BaLaBi [I4/mmm] / GGA-PBEsol / unit cell volume (Z = 4) 457.2 Å³ / volume per atom 38.10 Å³
SrBi2ZrO6 [R3] / SevenNet-0 (machine-learned potential) / unit cell volume (hexagonal axes, Z = 3) 488.9 Å³